Simulation summary

MgCd4Se5 (space group I-4)
functional: derived from AMSET without the carriers' screening of phonons (r2SCAN's bands fitted to HSE06's, with spin-orbit coupling), and from the phonons' Boltzmann equation (r2SCAN+rVV10)
dimensionless figure of merit at 600 K, optimised over electron concentration, with the phonon thermal conductivity scaled from 300 K: 0.108

LaCo4Sn3Sb9 (space group R3, rhombohedral), temperature: 300
functional: derived from AMSET without the carriers' screening of phonons (r2SCAN's bands fitted to HSE06's, with spin-orbit coupling), and from the phonons' Boltzmann equation (r2SCAN+rVV10)
dimensionless figure of merit at 600 K, optimised over electron concentration, with the phonon thermal conductivity scaled from 300 K: 1.26